First-principles data

## PuIn₂AcTe₄ (P2/m)
r²SCAN+rVV10 results
hole effective mass mh* at 3° from [001]: 0.38 mₑ
effective hole mass parallel to b: 0.57 mₑ
effective mass of holes at 3° to the bc-plane normal: 0.65 mₑ

## YKS₂ (R3̄m)
r²SCAN+rVV10 results
m* of holes parallel to the (001) plane: 0.64 mₑ
hole effective mass along [001]: 3.7 mₑ

## BaGaAlSe4 (P4/nbm)
r²SCAN+rVV10 results
m* of holes parallel to the (001) plane: 0.99 mₑ
hole effective mass along [001]: 1.2 mₑ

## CsNaFeO3 (Cmcm)
r²SCAN+U results
hole effective mass along [001]: 2.6 mₑ
effective hole mass parallel to b: 12 mₑ
a-axis hole mass mh,a: 41 mₑ

## PbCs (I4₁/acd)
r²SCAN results
m* of holes parallel to the (001) plane: 0.97 mₑ
hole effective mass along [001]: 0.52 mₑ

## Rb2Cr2TiSe6 (C2/m)
r²SCAN+rVV10 results
a-axis hole mass mh,a: 0.64 mₑ
effective hole mass parallel to b: 0.68 mₑ
out-of-plane hole effective mass (⊥ ab): 23 mₑ

## UNbO5 (P2221)
r²SCAN+U results
a-axis hole mass mh,a: 26 mₑ
hole effective mass along [001]: 35 mₑ

## Rb2CaCeSe4 (P2/m)
r²SCAN+rVV10 results
mh* at 20° from [101]: 0.85 mₑ
effective hole mass parallel to b: 1.4 mₑ
mh* at 13° from [101̄]: 2.8 mₑ

## C₁₆H₈Ag₂F₆N₂O₄ (C2/c)
r²SCAN+rVV10 results
effective hole mass parallel to b: 1.8 mₑ
effective mass of holes at 6° to the bc-plane normal: 36 mₑ

## C₂₉H₃₃BNO₂P (P1)
r²SCAN+rVV10 results
effective hole mass parallel to b: 5.8 mₑ

## FrAl5S8 (C2/m)
r²SCAN results
mh* (2° from c*): 0.37 mₑ
mh at 2° to [100]: 3.0 mₑ
effective hole mass parallel to b: 3.3 mₑ

## C₁₂H₁₂CdCl₂N₄ (P1̄)
r²SCAN+rVV10 results
mh at 5° to [100]: 2.5 mₑ
mh* (10° from c*): 13 mₑ

## ErDySe₂Br₂ (Pmm2)
r²SCAN+rVV10 results
a-axis hole mass mh,a: 0.42 mₑ
effective hole mass parallel to b: 0.67 mₑ

## C15H15IN2O4 (Cc)
r²SCAN+rVV10 results
a-axis hole mass mh,a: 5.8 mₑ
effective hole mass parallel to b: 10 mₑ

## K₅ClF₄ (R3̄m)
r²SCAN results
m* of holes parallel to the (001) plane: 2.5 mₑ

## AlMn₃Li₂O₈ (C2/m)
r²SCAN+U results
mh* (21° from c*): 1.1 mₑ
effective hole mass parallel to b: 3.6 mₑ